First-principles data

At the r²SCAN level, WZr6Te2 (P-62m, #189) shows a net magnetization of 0.14 μB/atom.
According to r²SCAN, InY2Ge2 (Cmmm, #65) has a number of electrons in occupied 4d states per Y atom of 2.1, an occupied Y 4d band center relative to the Fermi level of -2.47 eV, a number of electrons in occupied 5s states per In atom of 1.2, an occupied In 5s band center relative to the Fermi level of -5.47 eV, a number of electrons in occupied 5p states per In atom of 2.1 and an occupied In 5p band center relative to the Fermi level of -2.63 eV.